First-principles data

1. Ti5MoFe6 (space group Immm), +1.2% uniaxial strain along [100]: r2SCAN (remark: doubtful) electronic DOS in a window of about ±0.4 eV centered on the Fermi energy 0.625 states/eV per atom, DOS spin polarization near EF 47.70 %, maximum spin magnetic moment on a single atom 1.218 μB
2. OsK₂Br₆ (space group I4/m), Os-site vanadium, on 1 of 4 sublattice sites: PBEsol electronic DOS in a window of about ±0.4 eV centered on the Fermi energy 0.459 states/eV per atom, DOS spin polarization near EF -33.56 %, total spin magnetic moment of the cell 7.474 μB, maximum spin magnetic moment on a single atom 1.293 μB
3. Al₂LaSi₂ (space group P3̄m1), neutral Al-on-Si antisite defect (AlSi), supercell of 45 atoms: r²SCAN+SOC electronic DOS in a window of about ±0.4 eV centered on the Fermi energy 0.317 states/eV per atom
4. TiRuNiAl (space group Pmmm), Ir substituting for Ru, 1 in 8: HSE06 electronic DOS in a window of about ±0.4 eV centered on the Fermi energy 0.517 states/eV per atom
5. Al₃Cu₂ (space group P3̄m1): SCAN electronic DOS in a window of about ±0.4 eV centered on the Fermi energy 0.238 states/eV per atom
6. MoPt12 (space group Im-3): r2SCAN electronic DOS in a window of about ±0.4 eV centered on the Fermi energy 1.065 states/eV per atom
7. Zn₃IrSc₄ (space group P4/mmm): vdW-DF-C09 electronic DOS in a window of about ±0.4 eV centered on the Fermi energy 0.642 states/eV per atom
8. Ta5Ti3C8 (space group R3m), Nb substituting for Ta (site 3 of 5), 20% Nb: PBEsol electronic DOS in a window of about ±0.4 eV centered on the Fermi energy 0.293 states/eV per atom